DFT results

CoMo₂B₂ [Immm] by r²SCAN => average linear thermal expansion coefficient at 300 K 5.8 ppm/K, linear thermal expansivity α averaged over the range 300–1000 K 7.0 ppm/K, mean linear CTE at 300 K (full QHA) 6.0 ppm/K, electronic part of the thermal expansion 0.1 ppm/K, thermodynamic Gruneisen parameter (300 K) 1.73, thermal pressure coefficient at 300 K 5.6 MPa/K
Rh₂NbMg [Fm3̄m] by r²SCAN => heat of formation -0.54 eV atom⁻¹
Ni₆ScGe₆ [P6/mmm] by r²SCAN => reflectance at a wavelength of 450 nm 45 %, reflectance at a wavelength of 550 nm 51 %, reflectance at a wavelength of 633 nm 50 %, reflectance at a wavelength of 650 nm 49 %
C₄H₁₂BKO₁₂Sr [P1] by r2SCAN+rVV10 => K/G 2.53, compressional wave velocity 5.21 km/s, transverse sound velocity 2.65 km/s, average elastic wave velocity vm 2.97 km/s, Debye temperature θD 424 K, glass limit of κ_lat 1.3 W/m-K
Y2Au6Al3 [R-3c] by r²SCAN => DOS at the Fermi level 0.40 per eV per atom
InFe₂BiO₆ [R3] by r2SCAN+U and HSE06 (remark: signs depend on the cell's orientation) => piezoelectric coefficient d11 0.3 pC/N, piezoelectric coefficient d14 2.9 pC/N, piezoelectric coefficient d15 10.3 pC/N, piezoelectric coefficient d22 0.9 pC/N, piezoelectric coefficient d31 0.5 pC/N, piezoelectric coefficient d33 9.4 pC/N
Mo₃TaSe₆Te₂ [Cm], +2% strain along the [100] axis, no transverse cell relaxation by r2SCAN+D3(BJ) => N(E) within ~0.4 eV of EF 0.376 states/eV per atom, ΔE vs. the undeformed cell 1.211 meV atom⁻¹, longitudinal stress in uniaxial tension (+) or compression (−) 0.831 GPa
MgCdZn5O7 [R3m], at 5 GPa by r²SCAN => unit-cell parameter a 3.222 Å, lattice constant c 56.18 Å, crystal density 5.677 g cm⁻³, ⟨dNN⟩ 1.959 Å, smallest first-neighbour distance of cadmium 2.138 Å, distance from cadmium to the furthest atom in its first coordination sphere 2.180 Å
C₈H₈ClNO₆ [P1̄] by r2SCAN+rVV10 => Cl quadrupolar coupling magnitude 0.958 MHz, highest pure quadrupole resonance frequency of chlorine 0.547 MHz
AlMnV₄ [P4/mmm] by HSE (remark: doubtful: it includes the strain energy of another functional's geometry) => heat of formation 0.14 eV atom⁻¹
ReHoB₄ [Pbam] by r²SCAN => G-modulus 206 GPa, modulus of elasticity 483 GPa, transverse contraction ratio 0.17, crystal density 10.7 g cm⁻³, inverse volume compressibility 244 GPa, universal anisotropy index (5G_V/GR + KV/KR − 6) 0.02
Ru₄ThAs₁₀P₂ [Imm2] by r²SCAN => bulk modulus K 142 GPa
Ba₆N₃Te [P2₁/m] by r2SCAN+rVV10 => per-atom electron population of the occupied Te(5p) states 5.3, barycentre of the filled part of the Te 5p band referenced to the Fermi energy -2.84 eV
Bi(0001) contact on MoSe₂(0001) by r2SCAN+rVV10 with HSE06 band edges (remark: this method failed a lab check: a barrier's change between two metals on one substrate) => n-type barrier height 0.28 eV, p-type barrier height 1.12 eV
AlSiSe [R3̄m], evaluated at temperature T = 600 K by r2SCAN+rVV10 => median phonon group velocity (heat-carrying modes, κ_max direction) 2.5 km/s, median relaxation time τ of the heat carriers in the direction of maximum thermal conductivity 16 ps
Zn₂CuRhBa₄ [P6̄m2] by r2SCAN+rVV10 => principal component of the electric field gradient at the rhodium site 6.87 ×10²¹ V/m², quadrupole asymmetry parameter for rhodium 0.00, principal component of the electric field gradient at the copper site 4.73 ×10²¹ V/m², quadrupole asymmetry parameter for copper 0.00, Cu quadrupolar coupling magnitude 25.2 MHz, highest pure quadrupole resonance frequency of copper 12.6 MHz
Y6InAs2Se3 [C2/m] by r2SCAN+rVV10 => G-modulus 46.3 GPa, modulus of elasticity 115 GPa, transverse contraction ratio 0.24, crystal density 5.73 g cm⁻³, inverse volume compressibility 75.1 GPa, universal anisotropy index (5G_V/GR + KV/KR − 6) 1.1
IrLa₃S₂ [I4/mmm] by r2SCAN+rVV10 => reflectance at a wavelength of 450 nm 30 %, reflectance at a wavelength of 550 nm 33 %, reflectance at a wavelength of 633 nm 30 %, reflectance at a wavelength of 650 nm 30 %
ZnPt₅Ni₂Y₂ [P4/mbm] by r²SCAN => volume 16.3 Å3/atom
ZnAuSr₃ [Pmmn] by r²SCAN => L* 83, CIE 1976 a* coordinate 0.00, CIE b* 18, CIE 1976 a,b chroma 18
Al₃Sc₃PNO₆ [Cm] by r2SCAN+D3(BJ)-ATM (remark: doubtful: the cell and its end members may not have kept one structure) => Sc₃Al₃N₂O₆–Sc₃Al₃P₂O₆ mixing energy (C2/m endmembers as reference) 29.57 meV atom⁻¹
rhombohedral LAO, Sr_{La}–v_{La} complex by PBE0 (remark: Sr_La–v_La(-2) has rearranged away from the named sites; the host may rearrange around Sr_La–v_La(-2)) => complex binding energy for Sr_{La}⁻¹ + v_{La}⁻¹ ⇌ (Sr_{La}-v_{La})⁻² (positive means attraction) 0.05 eV
germanium ditelluride [Ibam] by rev-vdW-DF2 => net magnetic moment μ 0.00 μB/atom
Sn₂LiK₄N₃ [P1] by r²SCAN => crystal density 2.51 g cm⁻³, decomposition energy (negative if stable) 63 meV atom⁻¹, E_coh per atom 2.82 eV atom⁻¹
ordered GaP₀.₂As₀.₆Sb₀.₂ [Imm2] by LAK => calculated minimum direct band gap 1.097 eV
FeGdC₂ [Amm2] by r²SCAN => heat of formation -0.24 eV atom⁻¹
CoCu₇ [Fm3̄m], lattice fixed to that of Rh₇Co by MACE-MPA-0 (machine-learned potential) => lowest zone-center optical phonon frequency (negative if imaginary) 81.29 cm⁻¹
Ga₁₂CrMg₃As₁₆ [I4̄3m] by r2SCAN+rVV10 => net magnetic moment μ 0.00 μB/atom
CsK2CeBr8 [P2/m] by r2SCAN+rVV10 => calculated energy gap 0.00 eV
AlIrFe₂ [F4̄3m] by r²SCAN => DOS at the Fermi level 0.68 per eV per atom
Al₂PtNi₂CoMn₂ [P4̄m2] by r²SCAN => dip position in the reflection spectrum 420 nm, reflectance at the dip 38 %
AgPd₇As₂ [I4/mmm] by r²SCAN => optical dielectric constant (real part, 633 nm) -3.7, imaginary permittivity ε″ at 633 nm 15